First-principles data

GGA-PBE run on Nb6SiB3 (space group Amm2) finished: magnetic moment = 0.00 μB/formula unit
HSE run on MnTl2BrCl5 (space group I4mm) (remark: another spin order may be lower) finished: magnetic moment = 3.00 μB/formula unit
r²SCAN run on WBO4 (space group I4_1/amd) finished: magnetic moment = 0.00 μB/formula unit
optB86b-vdW run on FeMnCaSi2 (space group I-4m2) (remark: other calculations of this phase find no net moment) finished: magnetic moment = 3.3 μB/formula unit
r2SCAN+rVV10 run on ZrBi2Rb2Se6 (space group P-31m) finished: magnetic moment = 0.00 μB/formula unit
r²SCAN run on Sn5Al3Ir8Ta8Li3 (space group Pmm2) finished: magnetic moment = 0.00 μB/formula unit
MS1 run on PbAlFe (space group I4mm) (remark: another spin order may be lower) finished: magnetic moment = 2.15 μB/formula unit
GGA-PBE run on FeHfTa4O13 (space group Amm2) finished: magnetic moment = 0.00 μB/formula unit
r²SCAN run on BiSc4S2 (space group Cmcm) finished: magnetic moment = 0.00 μB/formula unit
r²SCAN run on Cr8O21 (space group P-1) finished: magnetic moment = 0.00 μB/formula unit
r²SCAN run on Mn6CoRu (space group Cmmm) finished: magnetic moment = 8.92 μB/formula unit
r2SCANh run on SnCa6O8 (space group Fm-3m) finished: magnetic moment = 0.00 μB/formula unit